{"compound": "monoclinic NiIr2", "space_group": "C2/m, No. 12", "method": "DFT-r2SCAN", "stiffness coefficient c44 [GPa]": 140, "stiffness coefficient c55 [GPa]": 116, "stiffness coefficient c66 [GPa]": 115, "stiffness coefficient c15 [GPa]": -45.1, "stiffness coefficient c25 [GPa]": -14.1, "stiffness coefficient c35 [GPa]": 9.5}
{"compound": "monoclinic La3Fe2Al3", "space_group": "C2/m, No. 12", "method": "DFT-r2SCAN", "stiffness coefficient c46 [GPa]": -1.0}
{"compound": "monoclinic AgMnV2O7", "space_group": "C2, No. 5", "method": "r2SCAN+U", "stiffness coefficient c44 [GPa]": 42.2, "stiffness coefficient c55 [GPa]": 49.9, "stiffness coefficient c66 [GPa]": 16.8, "stiffness coefficient c15 [GPa]": 8.6, "stiffness coefficient c25 [GPa]": 24.5, "stiffness coefficient c35 [GPa]": 28.4}
{"compound": "rhombohedral Al3CrO6", "space_group": "R3, No. 146", "method": "r2SCAN+U", "stiffness coefficient c15 [GPa]": 21.8}
{"compound": "orthorhombic V2Co3Pt3", "space_group": "Pmmm, No. 47", "method": "DFT-r2SCAN", "stiffness coefficient c11 [GPa]": 340, "stiffness coefficient c12 [GPa]": 143, "stiffness coefficient c13 [GPa]": 136, "stiffness coefficient c22 [GPa]": 335, "stiffness coefficient c23 [GPa]": 161, "stiffness coefficient c33 [GPa]": 266}
{"compound": "monoclinic Ti9In3O2", "space_group": "C2, No. 5", "method": "DFT-r2SCAN", "remark": "elastically unstable", "stiffness coefficient c46 [GPa]": -31.7}
{"compound": "orthorhombic HoAsSe", "space_group": "Pnma, No. 62", "method": "DFT-r2SCAN", "stiffness coefficient c44 [GPa]": 89.7, "stiffness coefficient c55 [GPa]": 43.4, "stiffness coefficient c66 [GPa]": 43.5}
{"compound": "tetragonal Y2Ru3PtSi4", "space_group": "P-4m2, No. 115", "method": "DFT-r2SCAN", "stiffness coefficient c11 [GPa]": 290, "stiffness coefficient c12 [GPa]": 122, "stiffness coefficient c13 [GPa]": 102, "stiffness coefficient c33 [GPa]": 262, "stiffness coefficient c44 [GPa]": 91.9, "stiffness coefficient c66 [GPa]": 132}
{"compound": "monoclinic MnGe", "space_group": "C2/m, No. 12", "method": "DFT-r2SCAN", "stiffness coefficient c44 [GPa]": 58.5, "stiffness coefficient c55 [GPa]": 42.6, "stiffness coefficient c66 [GPa]": 49.7, "stiffness coefficient c15 [GPa]": -5.3, "stiffness coefficient c25 [GPa]": -6.8, "stiffness coefficient c35 [GPa]": 33.3}
{"compound": "tetragonal Cu2MnSiTe4", "space_group": "I-42m, No. 121", "method": "r2SCAN+rVV10 and PBEsol+U", "stiffness coefficient c11 [GPa]": 75.9, "stiffness coefficient c12 [GPa]": 49.1, "stiffness coefficient c13 [GPa]": 46.3, "stiffness coefficient c33 [GPa]": 74.4, "stiffness coefficient c44 [GPa]": 29.9, "stiffness coefficient c66 [GPa]": 31.3}
{"compound": "rhombohedral GeP2S6", "space_group": "R3, No. 146", "method": "r2SCAN+rVV10", "stiffness coefficient c11 [GPa]": 102, "stiffness coefficient c12 [GPa]": 23.8, "stiffness coefficient c13 [GPa]": 1.4, "stiffness coefficient c33 [GPa]": 36.1, "stiffness coefficient c44 [GPa]": 7.1, "stiffness coefficient c14 [GPa]": -0.7}
{"compound": "LaTmO3", "space_group": "Pnma", "method": "DFT-r2SCAN", "stiffness coefficient c11 [GPa]": 270, "stiffness coefficient c12 [GPa]": 104, "stiffness coefficient c13 [GPa]": 119, "stiffness coefficient c22 [GPa]": 222, "stiffness coefficient c23 [GPa]": 106, "stiffness coefficient c33 [GPa]": 262}